Simulation summary

Calculations on Ga₄Pt₂MgCa in Amm2 with r²SCAN yield a formation energy of -0.73 eV atom⁻¹. With r2SCAN+U, we obtain for quadruple perovskite PrCu3Mn4O12 in Im-3 a formation energy of -1.84 eV atom⁻¹.